Computed values

Compound & Space group & Functional & Remark & Total spin moment [μB/formula unit] \\
\hline
ScHf2Ta4Nb8 & I4/mmm & DFT-r2SCAN & the magnetic order is undecided & 1.21 \\
Co$_2$FePd$_3$ & No. 8 & DFT-r2SCAN & another spin order may be lower & 7.99 \\
Cs$_2$Ge$_2$O$_3$ & No. 199 & DFT-r2SCAN & - & 0.00 \\
Cl$_6$InTl$_2$V & No. 2 & r²SCAN+U+rVV10 & - & 0.00 \\
CsSnBrCl2 & P4/mbm & HSEsol & - & 0.00 \\
Ag$_3$Co$_2$Cu$_3$ & No. 38 & DFT-r2SCAN & another spin order may be lower & 3.57 \\
pyrite-type MnSe2 & Pa-3 & r²SCAN+rVV10 & - & 0.00 \\
Be$_4$N$_4$Si & No. 115 & DFT-r2SCAN & - & 0.00 \\
hexagonal CrH & P63/mmc & r²SCAN+rVV10 & in its own antiferromagnetic order & 0.00 \\
B$_2$Ir$_7$LaY$_2$ & No. 166 & DFT-r2SCAN & - & 0.00 \\
MgW2MoN6 & P1 & DFT-r2SCAN & - & 0.00 \\
CP$_3$Ti$_4$ & No. 164 & DFT-r2SCAN & - & 0.00 \\
Br$_6$HOs & No. 12 & TASK & - & 0.00 \\
NbSe$_4$Tl$_3$ & No. 217 & DFT-r2SCAN & - & 0.00 \\
Ag2NiF8 & P21/c & r²SCAN+U & - & 0.00 \\
Al$_2$Hf & No. 191 & DFT-r2SCAN & - & 0.00 \\
Br$_6$CoKSc & No. 5 & r²SCAN+U+rVV10 & - & 0.00 \\
CsF$_6$Pd$_2$Rb & No. 225 & DFT-r2SCAN & - & 0.00 \\
Ba$_3$Hf$_2$S$_9$Ti & No. 194 & DFT-r2SCAN & - & 0.00 \\
Bi$_2$O$_7$Si$_2$ & No. 11 & DFT-r2SCAN & - & 0.00 \\
H$_5$LiMg$_2$ & No. 63 & DFT-r2SCAN & - & 0.00 \\
AgSbTe$_2$ & No. 166 & HSE06+D3 & - & 0.00 \\
Ga$_2$Li$_3$Nb$_4$O$_8$ & No. 164 & DFT-r2SCAN & - & 0.00 \\
Ag$_3$Ni$_5$ & No. 65 & WC & - & 2.23 \\
Pt$_2$Te$_6$V & No. 164 & rev-vdW-DF2 & another spin order may be lower & 1.63 \\
Y3Cu2Ga9 & Immm & DFT-r2SCAN & - & 0.00 \\
HfN$_3$Sc$_2$ & No. 139 & DFT-r2SCAN & - & 0.00 \\
C$_{16}$SrTa$_8$Tm$_7$ & No. 2 & DFT-r2SCAN & 4f moments left out & 0.00 \\
La$_2$PuTh$_2$ & No. 71 & r²SCAN+rVV10 & - & 0.00 \\
Co$_3$CuGa$_4$ & No. 47 & DFT-r2SCAN & - & 2.63 \\
LaSc4Cu5 & P4/mmm & DFT-r2SCAN & - & 0.00 \\
Mg$_{22}$O$_{27}$Ti$_6$ & No. 65 & DFT-r2SCAN & the magnetic order is undecided & 0.34 \\